Computed values

We ran r2SCAN+rVV10 shifted to the HSE06 gap on CsAgBrF [P63mc] and found that its zero-frequency electronic refractive index is 1.74, its clamped-ion dielectric permittivity ε(∞) is 3.01, its n(589 nm) is 1.78, its optical birefringence (λ → ∞) is 0.113, its birefringence value (Δn) at λ = 589 nm is 0.138 and its Abbe number V<sub>d</sub> is 23.